{"compound": "monoclinic AgAlSeS", "space_group": "Cc, no. 9", "method": "phonons at Γ and the response to a field (r²SCAN+rVV10)", "ε_static as supplied to AMSET": 8.0, "effective POP energy [meV]": 34}